Computed values

| Formula | Space group | Method | Result |
|---|---|---|---|
| Ag₃Mg₂SbO₆ | P3₁12 | HSE06 | calculated Eg (direct) 2.35 eV; calculated E_gap with SO coupling 2.34 eV; calculated direct band gap with SOC 2.34 eV |
| LuBiO3 | Pnma | r2SCAN | ⟨ħω_LO⟩ 57 meV |
| Sc₃AgC | Pm3̄m | r2SCAN | μ_Sc 0.16 μB; μ_Ag 0.15 μB |
| SrCu₇O₁₂ | Im3̄ | r2SCAN | net magnetic moment μ 0.00 μB per atom |